DFT results

r2SCAN+rVV10 with HSE06 band edges gives a substitutional O impurity at the Se site (OSe) in aluminum selenide (space group Cc, monoclinic) (at (0.14, 0.42, 0.36) on Wyckoff site 4a, growth optimized to form this defect) (remark: further charges may be stable) a defect formation energy at mid-gap of 0.84 eV. r2SCAN with HSE06 band edges gives an O self-interstitial (Oᵢ) in Bi₂TeO₆ (space group P2₁/c, monoclinic) (in equilibrium with the host's decomposition products) a defect formation energy at mid-gap of 1.42 eV. r2SCAN with HSE06 band edges gives O on S's site in 10H-ZnS (space group P63mc) (site 2b at 1/3 2/3 0.18, in the growth that favours it most) a defect formation energy at mid-gap of 0.66 eV. r2SCAN+rVV10 with HSE06 band edges predicts that a substitutional La impurity at the Pb site (LaPb) in lead bromide iodide (space group Pnma, orthorhombic) (defect formation energy minimized over growth conditions) (remark: further charges may be stable) has a defect formation energy at mid-gap of 0.04 eV. r2SCAN with HSE06 band edges predicts that a substitutional Li impurity at the Zn site (LiZn) in La₂Zn₂O₅ (space group Pnma, orthorhombic) (at (0, 0, 0) on Wyckoff site 4a, growth optimized to form this defect) (remark: further charges may be stable) has a defect formation energy at mid-gap of -1.14 eV. r2SCAN with HSE06 band edges predicts that a substitutional Nd impurity at the Ba site (NdBa) in barium hexafluorostannate (space group R-3, rhombohedral) (defect formation energy minimized over growth conditions) has a defect formation energy at mid-gap of -0.31 eV. r2SCAN with HSE06 band edges gives a K vacancy (VK) in KScO₂ (space group R-3m, rhombohedral) (defect formation energy minimized over growth conditions) (remark: further charges may be stable) a defect formation energy at mid-gap of -0.70 eV. r2SCAN with HSE06 band edges gives a P antisite on the Zn site (PZn) in chalcopyrite zinc silicon phosphide (defect formation energy minimized over growth conditions) a defect formation energy at mid-gap of 1.98 eV. r2SCAN with HSE06 band edges gives an O vacancy (VO) in Bi₄O₄Se₃ (space group Amm2, orthorhombic) (at (0, 0, 0.58) on Wyckoff site 2a, growth optimized to form this defect) (remark: further charges may be stable; By its imaginary polar vibration the perfect crystal would distort at 0 K, and these numbers are for the undistorted form) a defect formation energy at mid-gap of 1.84 eV. r2SCAN with HSE06 band edges predicts that O vacancy in LaNb7O12 (space group P21/c) (site 2a at 0 0 0, in the growth that favours it most) (remark: further charges may be stable) has a defect formation energy at mid-gap of 1.51 eV. r2SCAN with HSE06 band edges predicts that a substitutional N impurity at the O site (NO) in CdZn₄O₅ (space group I-4m2, tetragonal) (4f (0, 0.5, 0.06), growth limit minimizing the defect's ΔH_f) has a defect formation energy at mid-gap of 2.93 eV. r2SCAN with HSE06 band edges gives Mg on Cu's site in wurtzite-stannite Cu2ZnGeS4 (space group Pmn21) (in the growth that favours it most) a defect formation energy at mid-gap of 0.94 eV. r2SCAN+rVV10 with HSE06 band edges gives Cl on F's site in Sn3F8 (space group P21/c) (site 4e at 0.31 0.04 0.14, in the growth that favours it most) (remark: further charges may be stable) a defect formation energy at mid-gap of 0.50 eV. r2SCAN with HSE06 band edges gives a substitutional Al impurity at the Hf site (AlHf) in Cu₂HfSe₃ (space group C2/m, monoclinic) (defect formation energy minimized over growth conditions) (remark: further charges may be stable) a defect formation energy at mid-gap of 0.77 eV. r2SCAN with HSE06 band edges predicts that a substitutional Li impurity at the Be site (LiBe) in BeZnSn₂As₄ (space group I-4, tetragonal) (defect formation energy minimized over growth conditions) has a defect formation energy at mid-gap of 0.33 eV. r2SCAN+rVV10 with HSE06 band edges gives a substitutional Li impurity at the Ca site (LiCa) in CaYCuTeSe₂ (space group Cmcm, orthorhombic) (defect formation energy minimized over growth conditions) a defect formation energy at mid-gap of 0.11 eV.